Computed values

| formula | symmetry | functional | result |
|---|---|---|---|
| Y3IrPtAgIn3 | P-6 | r2SCAN meta-GGA | unsigned quadrupole coupling constant (QCC) of In 184 MHz; highest nuclear quadrupole resonance frequency of indium 30.2 MHz |
| CaCuP2 | Fmm2 | r2SCAN meta-GGA | unsigned quadrupole coupling constant (QCC) of Cu 9.14 MHz; highest nuclear quadrupole resonance frequency of copper 4.65 MHz |
| thallium lead magnesium bromide (Tl$_2$PbMgBr$_6$) | P2$_1$/c | r2SCAN+rVV10 | unsigned quadrupole coupling constant (QCC) of Mg 0.701 MHz; highest nuclear quadrupole resonance frequency of magnesium 0.191 MHz |
| chalcopyrite MgGeP$_2$ | - | r2SCAN meta-GGA | unsigned quadrupole coupling constant (QCC) of Ge 2.37 MHz; highest nuclear quadrupole resonance frequency of germanium 0.396 MHz; principal component of the electric field gradient at the phosphorus site -9.13 ×10²¹ V/m²; asymmetry parameter of the electric field gradient at P 0.82 |
| barium chromium fluoride (Ba$_2$CrF$_6$) | Cmce | r2SCAN+U | unsigned quadrupole coupling constant (QCC) of Cr 8.52 MHz; highest nuclear quadrupole resonance frequency of chromium 4.36 MHz |
| NbVW$_4$ intermetallic | P4/mmm | r2SCAN meta-GGA | unsigned quadrupole coupling constant (QCC) of V 0.401 MHz; highest nuclear quadrupole resonance frequency of vanadium 0.086 MHz |
| thortveitite-type Mn$_2$As$_2$O$_7$ | - | r2SCAN+U | unsigned quadrupole coupling constant (QCC) of As 118 MHz; highest nuclear quadrupole resonance frequency of arsenic 59.0 MHz |
| barium copper thorium selenide (Ba$_2$Cu$_2$ThSe$_5$) | C2/m | r2SCAN+rVV10 | unsigned quadrupole coupling constant (QCC) of Cu 6.51 MHz; highest nuclear quadrupole resonance frequency of copper 3.26 MHz; principal component of the electric field gradient at the thorium site -15.7 ×10²¹ V/m²; asymmetry parameter of the electric field gradient at Th 0.94; unsigned quadrupole coupling constant (QCC) of Th 1178 MHz; highest nuclear quadrupole resonance frequency of thorium 315 MHz |
| KSbCl$_4$ | C2/c | r2SCAN+rVV10 | unsigned quadrupole coupling constant (QCC) of Sb 243 MHz; highest nuclear quadrupole resonance frequency of antimony 72.3 MHz |
| La$_2$Co$_2$Ni$_{15}$ intermetallic | R$\bar{3}$m | r2SCAN meta-GGA | unsigned quadrupole coupling constant (QCC) of Co 2.39 MHz; highest nuclear quadrupole resonance frequency of cobalt 0.512 MHz |
| CsRbAg$_2$HfTe$_4$ | P2 | r2SCAN+rVV10 | unsigned quadrupole coupling constant (QCC) of Rb 5.81 MHz; highest nuclear quadrupole resonance frequency of rubidium 3.05 MHz; principal component of the electric field gradient at the hafnium site -1.71 ×10²¹ V/m²; asymmetry parameter of the electric field gradient at Hf 0.14; unsigned quadrupole coupling constant (QCC) of Hf 139 MHz; highest nuclear quadrupole resonance frequency of hafnium 29.8 MHz |
| AmOI | P4/nmm | r2SCAN+rVV10 | unsigned quadrupole coupling constant (QCC) of I 79.9 MHz; highest nuclear quadrupole resonance frequency of iodine 24.0 MHz |